[HSE06] Al₃H₄F₅ (C2/c): E_f = -2.05 eV atom⁻¹